Calculated properties

Mg2AgInTe4 (I-42m); r²SCAN; electron effective mass 0.16 electron masses
CaMg5Se6 (C2/m); r2SCAN-L; electron effective mass 0.37 electron masses
CH6N5NaO3 (C2/c); r2SCAN+rVV10; electron effective mass 6.20 electron masses
CeCuOTe (P21/m); r²SCAN; electron effective mass 1.30 electron masses
KAl(NH2)4 (C2221); r²SCAN; electron effective mass 0.50 electron masses
RaMnP2O7 (P-1); r2SCAN+U; electron effective mass 0.51 electron masses
Be2(BO3)Br (R-3c); r²SCAN; electron effective mass 0.46 electron masses
CsCa4P2As (P4/mmm); HSE; electron effective mass 0.37 electron masses
BiMgCrO5 (P21/c); r2SCAN+U; electron effective mass 7.30 electron masses
chalcopyrite silver gallium selenide (I-42d), under +2.25% shear between [110] and [001]; HSE; electron effective mass 0.12 electron masses
BaLa2CoO5 (Immm); r2SCAN+U; electron effective mass 0.92 electron masses
MnCrF5 (C2/c); r2SCAN+U; electron effective mass 2.30 electron masses
N (nitrogen) (C2/c); BEEF-vdW; electron effective mass 2.25 electron masses
Cs6CaCl8 (R-3); r2SCAN+rVV10; electron effective mass 0.52 electron masses
K2HoErTe4 (P2/m); r2SCAN+rVV10; electron effective mass 0.48 electron masses
ZrTeSe4 (C2/m), -1.5% biaxial strain in the (100) plane; v2-sregTM (remark: doubtful); electron effective mass 0.54 electron masses
Ba3CoTa2O9 (barium cobalt tantalate) (P-3m1); r2SCAN+U; electron effective mass 1.10 electron masses
SbTlF6 (R-3); r²SCAN; electron effective mass 1.01 electron masses
C13H12N2O2 (P-1), under biaxial strain of +2.4% in the (001) plane, other dimensions fixed; LDA; electron effective mass 7.42 electron masses
CsNaCdS2 (I-4m2); r2SCAN-L; electron effective mass 0.29 electron masses
Cu4CdHgCl8 (Amm2); r2SCAN+D3(BJ); electron effective mass 0.35 electron masses
CsBiF4 (Cmcm); r²SCAN; electron effective mass 0.71 electron masses
CuAgSbO3 (Pc), at 5 GPa; HSE; electron effective mass 2.04 electron masses
Cd2HfTiO6 (R3), +1.5% uniaxial strain parallel to [0001]; r²SCAN; electron effective mass 0.89 electron masses